First-principles data

| crystal | space group | system | theory | minimum eigenvalue of the electron effective mass tensor at the HSE06 level [m_e] | effective mass m* of electrons along the axis of largest mass from the HSE06 hybrid functional [m_e] | assured conduction-band density of states effective mass at the HSE06 level [m_e] | HSE06 conduction-band complexity factor | assured N$_{v}$*K* for electrons (HSE06) | smallest HSE06-calculated vertical energy difference between the electron band and the next band near the CB edge [eV] |
|---|---|---|---|---|---|---|---|---|---|
| orthorhombic stannous selenide | Pnma | carriers: electrons | HSE06 | 0.12 | 0.20 | 0.26 | 2.2 | 2.2 | 0.00 |